| Crystal | Space group | Method | Result |
|---|---|---|---|
| Cu2 Ta1 | I4/mmm | optB88-vdW | cell volume 84.47 Å³; number of atoms in the cell 6; volume per atom 14.08 Å³ |
| ordered Ga0.5Al1.5AsBi | P3m1 | DFT-LDA | cell volume (8 atoms) 211.6 Å³ |
| topaz-OH (Al2SiO4(OH)2) | Pnma | rVV10 | cell volume (Z = 4) 369.2 Å³ |
| Cd6 S3 Se2 Te5 Zn4 | Pm | GGA-PBEsol | conventional cell volume 550.1 Å³; number of formula units Z 1 |
| Al2 Ir1 Rh1 | P4/mmm | r²SCAN | unit-cell volume 53.24 Å³; number of atoms in the cell 4 |
| GaAl3P4 | P63mc | HSE | unit cell volume 328.2 Å³; number of atoms in the cell 16; volume per atom 20.51 Å³ |
| Y2Te3 | Immm | HSE06+D3 | unit cell volume (Z = 2) 328.3 Å³; volume per atom 32.83 Å³ |
| Hf1 O4 Sn1 | Pmmm | MACE-MPA-0+D3(BJ) (machine-learned potential) | unit-cell volume (Z = 2) 150.1 Å³ |
| Ga2TeSe2 | P1 | r²SCAN | cell volume V (10 atoms) 276.1 Å³ |
| S3 Te2 Zn5 | R3m | GGA-PBE | volume of the conventional unit cell (hexagonal axes) 712.5 Å³; number of formula units Z 3 |
| CuC2NH2Br | P-1 | HSE06+D3 | cell volume 195.1 Å³; number of formula units Z 2 |
| SrAl2TiO6 | P4/mmm | MACE-MPA-0 (machine-learned potential) | unit cell volume 101.3 Å³; number of atoms in the cell 10; volume per atom 10.13 Å³ |
| C1 Ge1 | Pnnm | GGA-PBEsol | cell volume V (Z = 4) 97.78 Å³; volume per atom 12.22 Å³ |
| Al1 Fe2 La1 | R-3m | mBEEF | cell volume V (hexagonal axes) 232.7 Å³; number of formula units Z 3 |
| ordered Zr0.5Hf0.5PdSi2 | Pm | PET-OMAD-S (machine-learned potential) | unit cell volume (8 atoms) 126.6 Å³; volume per atom 15.83 Å³ |
| HfZr | R-3m | GGA-PBE | cell volume V (hexagonal axes) 137.6 Å³; number of formula units Z 3; volume per atom 22.94 Å³ |